r2SCAN gives LiIrSn4 (I4/mcm) a formation energy from the elements of -0.28 eV/atom.

r2SCAN+rVV10 predicts that CdTe (Pa-3, No. 205) has a formation energy from the elements of -0.46 eV/atom. Measurements on CdTe (zincblende, F-43m) find a formation enthalpy of -22.1 kcal/mol.

r2SCAN predicts that NiVTe2 (P-3m1, No. 164) has a formation energy from the elements of -0.31 eV/atom.

r2SCAN predicts that CaYAuIn (P4mm, No. 99) has a formation energy from the elements of -0.74 eV/atom.

r2SCAN+rVV10 gives CsUOSe2 (P21/m, No. 11) a formation energy from the elements of -2.04 eV/atom.

r2SCAN gives Ca2NiTeO6 (P21/c) a formation energy from the elements of -2.15 eV/atom.

HSE06 gives Ba2GaNbO6 (Fm-3m) a formation energy from the elements of -2.81 eV/atom.

r2SCAN predicts that Ca2PdZn16 (R3m) has a formation energy from the elements of -0.26 eV/atom.